Computed values

crystal, space group, theory, result
Cs3La3ZrSe8, R-3m, r2SCAN+rVV10 shifted to the HSE06 gap, refractive index at 589 nm (E ⊥ c) 2.58; RI at 589 nm (along c) 2.35
RbPb, I41/acd, r2SCAN shifted to the HSE06 gap, refractive index at 589 nm (E ⊥ c) 3.88; RI at 589 nm (along c) 3.65
K4Ni3O6, P1, r2SCAN+U shifted to the HSE06 gap, refractive index at 589 nm for light polarized at 33° to a 1.77; refractive index at 589 nm in a direction 56° from the b axis 1.99; index of refraction at 589 nm for light polarized 12° from the c-axis 2.79
PdHfF6, R-3, r2SCAN shifted to the HSE06 gap, refractive index at 589 nm (E ⊥ c) 1.56; RI at 589 nm (along c) 1.58
Sr3AlSbO7, I4mm, r2SCAN shifted to the HSE06 gap, refractive index at 589 nm (E ⊥ c) 1.87; RI at 589 nm (along c) 1.92
TlVBr2F, P4/mmm, r2SCAN+U+rVV10 shifted to the HSE06 gap, refractive index at 589 nm (E ⊥ c) 2.20; RI at 589 nm (along c) 2.12
BaSeF, C2/m, r2SCAN+rVV10 shifted to the HSE06 gap, "n (E ∥ b, λ = 589 nm) 1.98; index of refraction at 589 nm for light polarized 25° from the c-axis 2.02; refractive index at 589 nm for light polarized at 39° to a 2.24"
Ge5TeSe4, C2/m, r2SCAN shifted to the HSE06 gap, "refractive index at 589 nm for light polarized at 9° to a 6.06; n (E ∥ b, λ = 589 nm) 6.28; 589 nm index of refraction with vibration direction nearly normal to (001) 6.36"
LiBaSmS3, Pnma, r2SCAN shifted to the HSE06 gap, "refractive index na at 589 nm 2.36; n (E ∥ b, λ = 589 nm) 2.42; RI at 589 nm (along c) 2.33"
CsKCl6, P2/m, r2SCAN+rVV10 shifted to the HSE06 gap, index of refraction at 589 nm for light polarized 47° from the c-axis 1.62; refractive index at 589 nm in a direction 38° from the b axis 1.62; refractive index at 589 nm for light polarized at 43° to a 2.74
PbFePtO6, P-3, r2SCAN shifted to the HSE06 gap, refractive index at 589 nm (E ⊥ c) 4.89; RI at 589 nm (along c) 4.50
C8H10O8, P21/c, r2SCAN+rVV10 shifted to the HSE06 gap, "refractive index at 589 nm for light polarized at 52° to a 1.48; n (E ∥ b, λ = 589 nm) 1.95; index of refraction at 589 nm for light polarized 37° from the c-axis 2.07"
Ga2VI8, C2/m, r2SCAN+U+rVV10 shifted to the HSE06 gap, "n (E ∥ b, λ = 589 nm) 2.14; refractive index at 589 nm for light polarized at 27° to a 2.25; index of refraction at 589 nm for light polarized 25° from the c-axis 2.30"
RbCeGeS4, P21/m, r2SCAN+rVV10 shifted to the HSE06 gap, "index of refraction at 589 nm for light polarized 28° from the c-axis 2.05; n (E ∥ b, λ = 589 nm) 2.09; refractive index at 589 nm for light polarized at 10° to a 2.13"
NaAgGa2S4, I-4, r2SCAN shifted to the HSE06 gap, refractive index at 589 nm (E ⊥ c) 2.38; RI at 589 nm (along c) 2.31
C12H8F2OS, P-1, r2SCAN+rVV10 shifted to the HSE06 gap, refractive index at 589 nm for light polarized at 9° to a 1.58; index of refraction at 589 nm for light polarized 26° from the c-axis 1.99; refractive index at 589 nm in a direction 47° from the b axis 2.16
NaBS2O8, P2/c, r2SCAN shifted to the HSE06 gap, "index of refraction at 589 nm for light polarized 5° from the c-axis 1.52; n (E ∥ b, λ = 589 nm) 1.53; refractive index at 589 nm nearly normal to the bc plane 1.56"
C13H14N6O3, P-1, r2SCAN+rVV10 shifted to the HSE06 gap, refractive index at 589 nm for light polarized at 12° to a 1.58; refractive index at 589 nm in a direction 29° from the b axis 1.80; index of refraction at 589 nm for light polarized 45° from the c-axis 1.86
Cs3Er(AsO4)2, P-3m1, r2SCAN shifted to the HSE06 gap, refractive index at 589 nm (E ⊥ c) 1.73; RI at 589 nm (along c) 1.72
C11H11BF2O3S, P-1, r2SCAN+rVV10 shifted to the HSE06 gap, refractive index at 589 nm in a direction 27° from the b axis 1.54; index of refraction at 589 nm for light polarized 31° from the c-axis 1.84; refractive index at 589 nm for light polarized at 42° to a 2.53
C12H22F3OP, Cc, r2SCAN+rVV10 shifted to the HSE06 gap, "n (E ∥ b, λ = 589 nm) 1.59; refractive index at 589 nm for light polarized at 11° to a 1.60; index of refraction at 589 nm for light polarized 22° from the c-axis 1.68"
CsCd2ScBr8, C2/m, r2SCAN+rVV10 shifted to the HSE06 gap, "n (E ∥ b, λ = 589 nm) 1.91; refractive index at 589 nm for light polarized at 25° to a 1.92; index of refraction at 589 nm for light polarized 13° from the c-axis 1.96"
In4SnSe7, Pmn21, r2SCAN+rVV10 shifted to the HSE06 gap, "refractive index na at 589 nm 2.93; n (E ∥ b, λ = 589 nm) 2.88; RI at 589 nm (along c) 2.94"
Ca2NpO5, C2/c, r2SCAN shifted to the HSE06 gap, "RI at 589 nm (along c) 1.90; RI (589 nm, ⊥ bc plane) 1.98; n (E ∥ b, λ = 589 nm) 2.01"